Calculations on Ag9Cu (Pmmm) with PET-OMat-S (machine-learned potential) yield a unit cell volume (10 atoms) of 172.7 Å³ and a volume per atom of 17.27 Å³.

Calculations on CsCl-type MgAg with PET-OMAD-S (machine-learned potential) yield a unit cell volume of 35.30 Å³ and a number of atoms in the cell of 2.

Calculations on 2H-CuScO2 with DFT-PBE yield a cell volume (Z = 2) of 104.5 Å³.

With PET-OMat-S (machine-learned potential), we obtain for W2Ti (Fmmm) a unit cell volume of 194.5 Å³ and a number of formula units Z of 4.